{"compound": "CaZn2Al2", "space_group": "I4/mmm", "system": "(112) surface", "method": "r2SCAN", "remark": "on (112), N next to Al and Ca, H to Ca and Zn", "activation barrier Ea for NH3(ads) dissociation calculated with the r2SCAN functional [eV]": 1.29, "ΔE‡_diss from NH3(g) (r²SCAN) [eV]": 0.48, "r²SCAN co-adsorption energy of adjacent NH3 fragments [eV]": -0.68, "transition-state (TS) energy for NH3 splitting at the r2SCAN level [eV]": 0.484}